Formula  Symmetry  Theory  Result
Na₂Li₂Cd₂Se₃S  C2  r2SCAN meta-GGA  unit cell volume 471.8 Å³; number of formula units Z 2
Ta₆WSi  Pm3̄  SevenNet-0 (machine-learned potential)  unit cell volume 139.1 Å³; number of formula units Z 1; volume per atom 17.39 Å³
Sr₂SnNbO₆  P4/mmm  r2SCAN meta-GGA  unit cell volume (10 atoms) 134.2 Å³
VSi  P213  HSE06 hybrid DFT  unit cell volume 103.0 Å³; number of formula units Z 4
Sb6SSe3Te5  Cm  HSE06+D3  unit cell volume (Z = 2) 900.5 Å³
B20 RuSi  -  DFT (PBE)  unit cell volume 106.2 Å³; number of atoms in the cell 8
Mg₂GeO₄  I4̄2m  DFT (PBEsol)  unit cell volume 187.7 Å³; number of formula units Z 2
LaPd₅  Cmmm  r2SCAN meta-GGA  unit cell volume (12 atoms) 208.4 Å³
Ga₃P₂As  Imm2  r2SCAN meta-GGA  unit cell volume 252.2 Å³; number of atoms in the cell 12; volume per atom 21.02 Å³
Sc₂SbTe₃  P4mm  r2SCAN+rVV10  unit cell volume (Z = 1) 165.8 Å³
Ta2VCu  P42/mmc  DFT (PBEsol)  unit cell volume 121.7 Å³; number of formula units Z 2
LiFe₂F₇  P2₁/c  r2SCAN+U  unit cell volume (Z = 4) 456.0 Å³
Ba₃O₂Cl₂  Pnma  r2SCAN+rVV10  unit cell volume 841.7 Å³; number of formula units Z 4
Ti₃Zr₂SSe₉  P3m1  r2SCAN+D3(BJ)  unit cell volume 345.0 Å³; number of formula units Z 1
MgS₂  R3̄m  DFT (PBEsol)  unit cell volume (hexagonal axes, 9 atoms) 182.2 Å³
Al₅As₂Sb₃  R3m  HSE06 hybrid DFT  unit cell volume (hexagonal axes) 801.4 Å³; number of formula units Z 3
La2ScGaO6  P21/c  r2SCAN meta-GGA  unit cell volume (Z = 2) 251.2 Å³
Pa₃NiAs₆  P4/nmm  r2SCAN meta-GGA  unit cell volume (20 atoms) 406.2 Å³
ZnZrF6  R-3  DFT (PBEsol)  unit cell volume (hexagonal axes) 389.3 Å³; number of atoms in the cell 24
rock-salt LaSe  Fm-3m  B3LYP  unit cell volume (8 atoms) 235.3 Å³
EuWO₂N  P4/mmm  r2SCAN meta-GGA  unit cell volume 62.15 Å³; number of formula units Z 1
Cs₂GeF₄Br₂  I4/mmm  SevenNet-0 (machine-learned potential)  unit cell volume (Z = 2) 536.6 Å³
Y2Au2In  Cmmm  HSE06 hybrid DFT  unit cell volume (Z = 2) 236.2 Å³
AgCuIn₂Te₂S₂  Fmm2  PET-MAD-S 1.6 (machine-learned potential)  unit cell volume 868.6 Å³; number of atoms in the cell 32
Nb₅Se₄  I4/m  r2SCAN meta-GGA  unit cell volume (18 atoms) 340.9 Å³
Y₄PdIn₃  P4/mmm  r2SCAN meta-GGA  unit cell volume (8 atoms) 202.0 Å³
RbNaCdTe2  I-4m2  TPSS  unit cell volume 360.7 Å³; number of atoms in the cell 10
LuNbO₄  Cmc2₁  MACE-MPA-0 (machine-learned potential)  unit cell volume (Z = 4) 323.7 Å³
W₂MoSi₃Ge₃  C2  PET-MAD-S 1.6+D3(BJ) (machine-learned potential)  unit cell volume (18 atoms) 249.3 Å³
ordered Hf₀.₇₅Ti₀.₂₅N  R3̄m  DFT (PBEsol)  unit cell volume (hexagonal axes) 260.5 Å³; number of atoms in the cell 24; volume per atom 10.85 Å³
Cd2AsCl2  P21/c  DFT (PBE)  unit cell volume 549.6 Å³; number of atoms in the cell 20
rock salt LaP  -  DFT-LDA  unit cell volume 210.9 Å³; number of atoms in the cell 8